{"formula": "Mg2SiO4", "sg": "Fd-3m, No. 227", "xc": "MACE-MPA-0+D3(BJ) (machine-learned potential)", "volume of the unit cell [Å³]": 533.6, "number of atoms in the cell": 56}
{"formula": "GaB5N5P", "sg": "P3m1", "xc": "rev-vdW-DF2", "volume of the unit cell (12 atoms) [Å³]": 111.6}
{"formula": "LiCu2Rh3S6", "sg": "R-3", "xc": "r²SCAN", "volume of the unit cell (hexagonal axes) [Å³]": 546.3, "number of formula units Z": 3}
{"formula": "HgZnSSe", "sg": "P3m1", "xc": "Stillinger-Weber (force field)", "volume of the unit cell (4 atoms) [Å³]": 96.04}
{"formula": "GaAg9Se6", "sg": "P213, No. 198", "xc": "r²SCAN", "volume of the unit cell (64 atoms) [Å³]": 1400, "volume per atom [Å³]": 21.87}
{"formula": "Ta2NbAu6", "sg": "R-3m", "xc": "r²SCAN", "volume of the unit cell (hexagonal axes, 27 atoms) [Å³]": 463.0, "volume per atom [Å³]": 17.15}
{"formula": "AuPt2", "sg": "P-3m1, No. 164", "xc": "rVV10+SOC", "volume of the unit cell (Z = 1) [Å³]": 50.51}
{"formula": "V2Al3C", "sg": "P63/mmc", "xc": "r2SCAN+rVV10", "volume of the unit cell [Å³]": 159.8, "number of formula units Z": 2, "volume per atom [Å³]": 13.32}
{"formula": "MgSr4Te5", "sg": "I4/mmm, No. 139", "xc": "MACE-MPA-0 (machine-learned potential)", "volume of the unit cell (Z = 2) [Å³]": 717.4, "volume per atom [Å³]": 35.87}
{"formula": "PbHgCa2", "sg": "Fm-3m, No. 225", "xc": "r²SCAN", "volume of the unit cell (16 atoms) [Å³]": 456.2}
{"formula": "Cu3Pt", "sg": "Pm-3m, No. 221", "xc": "r2SCAN+SOC", "volume of the unit cell [Å³]": 49.91, "number of formula units Z": 1}
{"formula": "Hf9Hg5C8", "sg": "P-3m1", "xc": "r²SCAN", "volume of the unit cell (Z = 2) [Å³]": 701.4}